Computed values

| compound | functional | remark | result |
|---|---|---|---|
| tetragonal CdSiAs2(101)/cubic BaSnO3(110) interface | r²SCAN+rVV10 with HSE06 band edges | - | valence band discontinuity ΔEv (positive if higher in CdSiAs2) 2.61 eV; conduction band discontinuity ΔEc (positive if higher in CdSiAs2) 1.48 eV |
| F-43m AlAs(110) on R3m MoS2(0001) | r²SCAN+rVV10 with HSE06 band edges | - | valence band discontinuity ΔEv (positive if higher in AlAs) -0.05 eV; conduction band discontinuity ΔEc (positive if higher in AlAs) 0.52 eV |
| cubic NaCl(100)/tetragonal BaTe3(001) interface | r²SCAN+rVV10 with HSE06 band edges | - | valence band discontinuity ΔEv (positive if higher in NaCl) -1.50 eV; conduction band discontinuity ΔEc (positive if higher in NaCl) 3.80 eV |
| P-4m2 AlInAs2(100) [zincblende (110)] on Immm K2PtS2(011) | r²SCAN+rVV10 with HSE06 band edges | - | valence band discontinuity ΔEv (positive if higher in AlInAs2) 0.285 eV; conduction band discontinuity ΔEc (positive if higher in AlInAs2) -0.722 eV |
| tetragonal AgTcO4(112)/monoclinic InNbO4(010) interface | r²SCAN+rVV10 with HSE06 band edges | - | valence band discontinuity ΔEv (positive if higher in AgTcO4) 0.31 eV; conduction band discontinuity ΔEc (positive if higher in AgTcO4) -2.04 eV |
| F-43m GaN(100) on Ia-3 Lu2O3(100) | r²SCAN+rVV10 with HSE06 band edges | - | valence band discontinuity ΔEv (positive if higher in GaN) 1.62 eV; conduction band discontinuity ΔEc (positive if higher in GaN) -1.09 eV |
| orthorhombic BaNb2O6(021)/orthorhombic Sb2Se3(100) interface | r²SCAN+rVV10 with HSE06 band edges | - | valence band discontinuity ΔEv (positive if higher in BaNb2O6) -2.77 eV; conduction band discontinuity ΔEc (positive if higher in BaNb2O6) 0.23 eV |
| Fm-3m PbTe(100) on P4/nmm LaOBr(001) | r²SCAN+rVV10 with HSE06 band edges | - | valence band discontinuity ΔEv (positive if higher in PbTe) 2.96 eV; conduction band discontinuity ΔEc (positive if higher in PbTe) -1.68 eV |
| C2/c Li3TaO4(001) on C2/m Ga2O3(100) | r²SCAN+rVV10 with HSE06 band edges | - | valence band discontinuity ΔEv (positive if higher in Li3TaO4) -0.03 eV; conduction band discontinuity ΔEc (positive if higher in Li3TaO4) 1.95 eV |
| tetragonal CdGeAs2(110)/tetragonal ZnSnAs2(110) interface | r²SCAN+rVV10 with HSE06 band edges | not checked against measurements | valence band discontinuity ΔEv (positive if higher in CdGeAs2) -0.01 eV; conduction band discontinuity ΔEc (positive if higher in CdGeAs2) -0.20 eV |
| rhombohedral RbSmO2(0001)/cubic Ge(111) interface | r²SCAN+rVV10 with HSE06 band edges | 4f levels left out | valence band discontinuity ΔEv (positive if higher in RbSmO2) -0.827 eV; conduction band discontinuity ΔEc (positive if higher in RbSmO2) 3.39 eV |
| monoclinic PbTi3O7(100)/cubic LiI(110) interface | r²SCAN+rVV10 with HSE06 band edges | - | valence band discontinuity ΔEv (positive if higher in PbTi3O7) -0.27 eV; conduction band discontinuity ΔEc (positive if higher in PbTi3O7) -1.95 eV |
| orthorhombic La2TiO5(001)/cubic Ge(110) interface | r²SCAN+rVV10 with HSE06 band edges | - | valence band discontinuity ΔEv (positive if higher in La2TiO5) -3.39 eV; conduction band discontinuity ΔEc (positive if higher in La2TiO5) 1.03 eV |
| orthorhombic RuAl2(001)/InSe(0001) [P63/mmc] interface | r²SCAN+rVV10 with HSE06 band edges | - | valence band discontinuity ΔEv (positive if higher in RuAl2) 1.19 eV; conduction band discontinuity ΔEc (positive if higher in RuAl2) 0.66 eV |
| cubic LiF(100)/hexagonal MoSe2(0001) interface | r²SCAN+rVV10 with HSE06 band edges | - | valence band discontinuity ΔEv (positive if higher in LiF) -4.29 eV; conduction band discontinuity ΔEc (positive if higher in LiF) 6.16 eV |
| cubic La2Hf2O7(110)/tetragonal BaSe3(001) interface, coincidence cell 2 | r²SCAN+rVV10 with HSE06 band edges | - | valence band discontinuity ΔEv (positive if higher in La2Hf2O7) -0.936 eV; conduction band discontinuity ΔEc (positive if higher in La2Hf2O7) 3.11 eV |